Simulation summary

[PBEsol+DMFT] Ti3Pd2PtIn3 in P-62m: Sommerfeld coefficient γ = 33.669 mJ/(mol K²)
[PBEsol+DMFT] GaO3Ru in R-3, lattice fixed to that of RuAlO3: Sommerfeld coefficient γ = 19.235 mJ/(mol K²)
[PBEsol+DMFT] As2CuNiSr2 in P-6m2: Sommerfeld coefficient γ = 8.364 mJ/(mol K²)
[PBEsol+DMFT] LiVPtZn in F-43m: Sommerfeld coefficient γ = 0.364 mJ/(mol K²)
[PBEsol+DMFT] CaNNi in P4_2/mmc: Sommerfeld coefficient γ = 5.010 mJ/(mol K²)
[PBEsol+DMFT] InNbS2 in P-6m2: Sommerfeld coefficient γ = 3.532 mJ/(mol K²)
[PBEsol+DMFT] Ba2PtNiS6 in Fm-3m, at 1 GPa: Sommerfeld coefficient γ = 27.66 mJ/(mol K²)
[PBEsol+DMFT] Ge2V in Fddd: Sommerfeld coefficient γ = 7.170 mJ/(mol K²)
[PBEsol+DMFT] Nb2Ni in Fmmm: Sommerfeld coefficient γ = 6.351 mJ/(mol K²)
[PBEsol+DMFT] orthorhombic BCr: Sommerfeld coefficient γ = 4.096 mJ/(mol K²)
[PBEsol+DMFT] Mo8Nb3W(001) slab in Immm, 9.5 Å thick: Sommerfeld coefficient γ = 41.24 mJ/(mol K²)
[PBEsol+DMFT] CoCu7 in Fm-3m (remark: not the ground state): Sommerfeld coefficient γ = 48.472 mJ/(mol K²)
[PBEsol+DMFT] CuNb2OS5 in P1, +1.5% [010] uniaxial strain: Sommerfeld coefficient γ = 6.300 mJ/(mol K²)
[PBEsol+DMFT] CoMo2Pt5 in Amm2: Sommerfeld coefficient γ = 34.392 mJ/(mol K²)
[PBEsol+DMFT] Co5Ni in Cmmm, +0.8% [100] uniaxial strain: Sommerfeld coefficient γ = 106.56 mJ/(mol K²)
[PBEsol+DMFT] Ir3Fe in Cmcm: Sommerfeld coefficient γ = 17.532 mJ/(mol K²)
[PBEsol+DMFT] Cr2Mn, (0001) film, about 12 Å thick ({111} on the underlying cubic axes), with W for the outermost Cr: Sommerfeld coefficient γ = 17.841 mJ/(mol K²)
[PBEsol+DMFT] NiP2Y(100) slab in I-4m2, 7.5 Å thick: Sommerfeld coefficient γ = 4.788 mJ/(mol K²)
[PBEsol+DMFT] Ti3C2N in Immm: Sommerfeld coefficient γ = 3.876 mJ/(mol K²)
[PBEsol+DMFT] BiTiO3 in P63/mmc: Sommerfeld coefficient γ = 15.640 mJ/(mol K²)
[PBEsol+DMFT] Co in Fm-3m: Sommerfeld coefficient γ = 11.11 mJ/(mol K²); vs experimental value: Co (P63/mmc): Sommerfeld coefficient = 4.73 mJ/(mol K²) (low-temperature specific heat)
[PBEsol+DMFT] Ca2RuO4 in Cmce, at 8 GPa: Sommerfeld coefficient γ = 47.712 mJ/(mol K²)
[PBEsol+DMFT] Heusler ErPd2Sn(110) slab, 7.1 Å thick: Sommerfeld coefficient γ = 2.596 mJ/(mol K²)
[PBEsol+DMFT] RuCo4 in I4/m: Sommerfeld coefficient γ = 43.795 mJ/(mol K²)
[PBEsol+DMFT] ordered TiIn0.8Al0.2(101) slab in P4/mmm, 8.7 Å thick: Sommerfeld coefficient γ = 6.828 mJ/(mol K²)
[PBEsol+DMFT] L10 IrTi: Sommerfeld coefficient γ = 5.662 mJ/(mol K²)
[PBEsol+DMFT] LaO3Ti in Imma: Sommerfeld coefficient γ = 9.365 mJ/(mol K²)
[PBEsol+DMFT] AgNi3Ru2 in Pm: Sommerfeld coefficient γ = 42.636 mJ/(mol K²)
[PBEsol+DMFT] GeRu5 in P2/m: Sommerfeld coefficient γ = 18.336 mJ/(mol K²)
[PBEsol+DMFT] FeMn3Nb4 in Pmmm: Sommerfeld coefficient γ = 21.160 mJ/(mol K²)
[PBEsol+DMFT] CoRe2Sn3 in Cmmm: Sommerfeld coefficient γ = 15.138 mJ/(mol K²)
[PBEsol+DMFT] Hf2S4Se2V in P3m1: Sommerfeld coefficient γ = 18.621 mJ/(mol K²)